DFT results

- BaAg4Cd (Cmmm): DFT (PBEsol) shear modulus 23 GPa, Young's modulus 61 GPa
- Ga2TeSeS (Cc): r2SCAN+rVV10 shear modulus 22.8 GPa, Young's modulus 55.9 GPa, Poisson ratio 0.23, density 4.82 g/cm³, hydrostatic bulk modulus 32.6 GPa, universal anisotropy index 0.84
- FeNi5 (Cmmm): DFT (r2SCAN) shear modulus 105 GPa, Young's modulus 271 GPa, Poisson ratio 0.29, density 9.01 g/cm³, hydrostatic bulk modulus 213 GPa, universal anisotropy index 0.93
- LaMgCuGe2 (I-4m2): DFT (r2SCAN) shear modulus 43.2 GPa, Young's modulus 110 GPa, Poisson ratio 0.27, density 6.17 g/cm³, hydrostatic bulk modulus 78.2 GPa, universal anisotropy index 0.11
- CsCl-type LiPd (Pm-3m): DFT (r2SCAN) shear modulus 31.5 GPa, Young's modulus 83.8 GPa, Poisson ratio 0.33, density 7.26 g/cm³, hydrostatic bulk modulus 82.1 GPa, universal anisotropy index 0.90
- Hg₂Se₄Sn (I4̄): r2SCAN+rVV10 shear modulus 15.8 GPa, Young's modulus 41.2 GPa, Poisson ratio 0.31, density 7.05 g/cm³, hydrostatic bulk modulus 35.0 GPa, universal anisotropy index 1.3; vs experimental value: density = 7.03 g/cm³ (thiogallate (defect chalcopyrite), directly measured density)
- ZrNbB2 (Amm2): DFT (r2SCAN) shear modulus 172 GPa, Young's modulus 410 GPa
- Mg₈YZn₄ (I4/mmm): DFT (r2SCAN) shear modulus 41.4 GPa, Young's modulus 98.7 GPa, Poisson ratio 0.19, density 3.53 g/cm³, hydrostatic bulk modulus 53.7 GPa, universal anisotropy index 0.07
- Mg3InAl (Pnma): DFT (r2SCAN) shear modulus 26.7 GPa, Young's modulus 68.1 GPa, Poisson ratio 0.27, density 3.40 g/cm³, hydrostatic bulk modulus 50.2 GPa, universal anisotropy index 0.03
- Cl₅PuRb₂ (Pnma): r2SCAN+rVV10 shear modulus 12.0 GPa, Young's modulus 30.5 GPa, Poisson ratio 0.27, density 4.25 g/cm³, hydrostatic bulk modulus 21.5 GPa, universal anisotropy index 0.63
- Sr2Ca3Au2 (C2/m): DFT (r2SCAN) shear modulus 9.4 GPa, Young's modulus 25.0 GPa, Poisson ratio 0.33, density 4.71 g/cm³, hydrostatic bulk modulus 23.1 GPa, universal anisotropy index 1.4
- BaSiB2Se6 (P1): DFT (r2SCAN) shear modulus 25.3 GPa, Young's modulus 63.0 GPa, Poisson ratio 0.25, density 4.80 g/cm³, hydrostatic bulk modulus 40.9 GPa, universal anisotropy index 1.2
- Pt₂YZn₄ (P4₂/mnm): DFT (r2SCAN) shear modulus 30 GPa, Young's modulus 83 GPa
- BaGa₄Pt₂ (Immm): DFT (r2SCAN) shear modulus 47.2 GPa, Young's modulus 121 GPa, Poisson ratio 0.28, density 9.94 g/cm³, hydrostatic bulk modulus 88.4 GPa, universal anisotropy index 0.91
- Ca2CuSn2As (R3m): DFT (r2SCAN) shear modulus 35 GPa, Young's modulus 86 GPa
- YCu2Te3 (C2/m): r2SCAN+rVV10 shear modulus 13.7 GPa, Young's modulus 36.7 GPa, Poisson ratio 0.34, density 6.18 g/cm³, hydrostatic bulk modulus 37.4 GPa, universal anisotropy index 0.69
- C₄Cd₃Ti₇ (R3̄m): DFT (r2SCAN) shear modulus 58 GPa, Young's modulus 153 GPa
- SrCaFe(PO4)2 (P-1): r2SCAN+U shear modulus 38.0 GPa, Young's modulus 98.8 GPa, Poisson ratio 0.30, density 3.76 g/cm³, hydrostatic bulk modulus 80.5 GPa, universal anisotropy index 0.45
- Ga₈IrRh₂ (C2/m): DFT (r2SCAN) shear modulus 49.4 GPa, Young's modulus 132 GPa, Poisson ratio 0.33, density 9.17 g/cm³, hydrostatic bulk modulus 130 GPa, universal anisotropy index 0.23
- BaGeSe₄Zn (Ama2): r2SCAN+rVV10 shear modulus 17.3 GPa, Young's modulus 43.9 GPa, Poisson ratio 0.27, density 4.92 g/cm³, hydrostatic bulk modulus 31.2 GPa, universal anisotropy index 0.33; vs experimental value: density = 4.897 g/cm³ (orthorhombic, from X-ray cell)
- GdTa3O9 (P21/m): DFT (r2SCAN) shear modulus 92.8 GPa, Young's modulus 230 GPa, Poisson ratio 0.24, density 8.58 g/cm³, hydrostatic bulk modulus 147 GPa, universal anisotropy index 0.74
- GeLa₈Sb₅ (I4̄): r2SCAN+rVV10 shear modulus 29.1 GPa, Young's modulus 74.8 GPa, Poisson ratio 0.29, density 6.67 g/cm³, hydrostatic bulk modulus 58.4 GPa, universal anisotropy index 0.27
- ordered ZnSn₀.₅Si₀.₅P₂ (I4̄): DFT (r2SCAN) shear modulus 50.1 GPa, Young's modulus 125 GPa, Poisson ratio 0.25, density 4.03 g/cm³, hydrostatic bulk modulus 82.5 GPa, universal anisotropy index 0.49
- Nb2AuN (Cmcm): DFT (r2SCAN) shear modulus 72.2 GPa, Young's modulus 195 GPa, Poisson ratio 0.35, density 11.5 g/cm³, hydrostatic bulk modulus 214 GPa, universal anisotropy index 0.76